Simulation summary

Q: What does r²SCAN+DMFT at 600 K with a fixed double counting give for Y2CoRu3 in R-3m?
A: The spectral weight on magnetic ions normalised to the total at the poorer edge of the DMFT energy gap, assigned 0 if there is no gap or a broad band sets it is 0.00 % and the electronic heat capacity coefficient by DMFT is 17.34 mJ/(mol K²).

Q: What does r²SCAN+DMFT at 600 K with a fixed double counting give for Fe6Ge2Si in P-62m?
A: The spectral weight on magnetic ions normalised to the total at the poorer edge of the DMFT energy gap, assigned 0 if there is no gap or a broad band sets it is 0.00 % and the electronic heat capacity coefficient by DMFT is 201.6 mJ/(mol K²).

Task: estimate the r²SCAN+DMFT at 600 K with a fixed double counting result for Fe3Ge2Sn in P6/mmm.
Answer: spectral weight on magnetic ions normalised to the total at the poorer edge of the DMFT energy gap, assigned 0 if there is no gap or a broad band sets it 0.00 % and electronic heat capacity coefficient by DMFT 100.8 mJ/(mol K²)

Q: What does r²SCAN+DMFT at 600 K with a fixed double counting give for Cr2Ge5Ti4 in Ibam?
A: The spectral weight on magnetic ions normalised to the total at the poorer edge of the DMFT energy gap, assigned 0 if there is no gap or a broad band sets it is 0.00 % and the electronic heat capacity coefficient by DMFT is 25.1 mJ/(mol K²).

Q: What does r²SCAN+DMFT at 600 K with a fixed double counting give for Fe3Ti4Zn5 in P-6m2 (double counting: fixed, bands: r2scan, kelvin: 600)?
A: The spectral weight on magnetic ions normalised to the total at the poorer edge of the DMFT energy gap, assigned 0 if there is no gap or a broad band sets it is 0.00 % and the electronic heat capacity coefficient by DMFT is 72 mJ/(mol K²).

Q: What does r²SCAN+DMFT at 600 K with a fixed double counting give for CoGdGe2Ru in I-4m2?
A: The spectral weight on magnetic ions normalised to the total at the poorer edge of the DMFT energy gap, assigned 0 if there is no gap or a broad band sets it is 0.00 % and the electronic heat capacity coefficient by DMFT is 5.60 mJ/(mol K²).

Q: What does PBEsol+DMFT at 600 K with a fixed double counting give for Ti3Zn in Pm-3m?
A: The spectral weight on magnetic ions normalised to the total at the poorer edge of the DMFT energy gap, assigned 0 if there is no gap or a broad band sets it is 0.00 % and the electronic heat capacity coefficient by DMFT is 12 mJ/(mol K²).

Task: estimate the PBEsol+DMFT at 600 K with a fixed double counting result for CoNiS4 in P21/c.
Answer: spectral weight on magnetic ions normalised to the total at the poorer edge of the DMFT energy gap, assigned 0 if there is no gap or a broad band sets it 0.00 % and electronic heat capacity coefficient by DMFT 25.92 mJ/(mol K²)